| Compound | Space group | Method | Result |
|---|---|---|---|
| Hg2Zn4Se3Te3 | P3m1 | DFT-r2SCAN | unit cell volume 333.3 Å³; number of formula units Z 1; volume per atom 27.78 Å³ |
| RuOs | P-6m2 | DFT-r2SCAN | unit cell volume (2 atoms) 27.50 Å³ |
| ordered In0.5Ga0.5Se | P4/mmm | DFT-PBE | unit cell volume (4 atoms) 95.69 Å³; volume per atom 23.92 Å³ |
| ZnS2O5 | Pbcn | DFT-r2SCAN | unit cell volume (Z = 4) 399.3 Å³; volume per atom 12.48 Å³ |
| CoRu8 | I4/mmm | SevenNet-0 (machine-learned potential) | unit cell volume 246.6 Å³; number of atoms in the cell 18 |
| In3UI7 | P1 | r2SCAN+U | unit cell volume 491.1 Å³; number of formula units Z 1; volume per atom 44.65 Å³ |
| Sc5GaS4 | I4/m | DFT-r2SCAN | unit cell volume (Z = 2) 367.8 Å³ |
| ordered Hf0.5Ti0.5S3 | Pm | HSE06+D3 | unit cell volume (8 atoms) 147.8 Å³; volume per atom 18.47 Å³ |
| SiTi | I-4m2 | DFT-PBE | unit cell volume 63.98 Å³; number of formula units Z 2 |
| Cd4LaY | F-43m | PET-MAD-S 1.6 (machine-learned potential) | unit cell volume (Z = 4) 593.2 Å³ |
| InGaBi2 | P-4m2 | r2SCAN+rVV10 | unit cell volume 138.5 Å³; number of formula units Z 1 |
| In4Ga3BN8 | Pm | DFT-PBE | unit cell volume (16 atoms) 208.3 Å³ |